r2SCAN meta-GGA gives triclinic MgMoO4·H2O in P-1 a total magnetic moment of 0.00 μB/formula unit.
r2SCAN+rVV10 gives monoclinic Rb2MnSc2Se6 in C2/m a total magnetic moment of 3.00 μB/formula unit.
r2SCAN meta-GGA predicts that tetragonal WMo2Co2 in I4mm (remark: another spin order may be lower) has a total magnetic moment of 2.09 μB/formula unit.
r2SCAN meta-GGA gives Ba3Nb5O15 in P4/mbm a total magnetic moment of 0.00 μB/formula unit.